Na$_2$CdSiSe$_4$ (I$\bar{4}$2m)
functional: DFT (PBEsol)
unit-cell volume (Z = 2): 371.1 Å³
volume per atom: 23.20 Å³

Zn$_2$BC$_2$ (I4/mmm)
functional: optB86b-vdW
unit cell volume: 106.8 Å³
number of atoms in the cell: 10

BaAl$_4$O$_7$ (P6$_3$/m)
functional: hybrid DFT (HSE06)
volume of the unit cell (Z = 2): 276.6 Å³
volume per atom: 11.53 Å³

Sn$_2$Cd$_2$ZnTe$_5$ (R3m)
functional: r²SCAN+D3(BJ)-ATM
volume of the conventional unit cell (hexagonal axes, 30 atoms): 1111 Å³

Al$_5$NP$_4$ (I$\bar{4}$)
functional: DFT (r2SCAN)
cell volume V: 358.9 Å³
number of atoms in the cell: 20

La8Co2Rh3 (C2/m)
functional: DFT (r2SCAN)
unit cell volume (Z = 2): 760.2 Å³

Pt$_3$Ag$_2$ (C2/m)
functional: DFT (PBEsol)
cell volume (Z = 2): 154.7 Å³

marcasite-type iron diphosphide
functional: DFT (r2SCAN)
unit-cell volume (6 atoms): 75.48 Å³

HfAgNiCu (Pmmm)
functional: PET-OMat-S (machine-learned potential)
unit cell volume (4 atoms): 61.44 Å³
volume per atom: 15.36 Å³

LiPb$_2$O$_2$Br (Pmmn)
functional: DFT (r2SCAN)
cell volume (12 atoms): 268.2 Å³
volume per atom: 22.35 Å³

ZrVBi (I4/mmm)
functional: r²SCAN+rVV10
volume of the conventional unit cell: 258.6 Å³
number of formula units Z: 4

MgZnO$_2$ (Pmn2$_1$)
functional: PET-OMat-S (machine-learned potential)
unit cell volume: 102.9 Å³
number of atoms in the cell: 8